Computed values

[PET-OMat-S+D3(BJ) (machine-learned potential)] MgGeN2 (space group R-3m): unit cell volume (hexagonal axes, 12 atoms) = 113.0 Å³
[DFT (PBEsol)] BAl3P3As (space group Pmm2): unit cell volume = 148.7 Å³, number of atoms in the cell = 8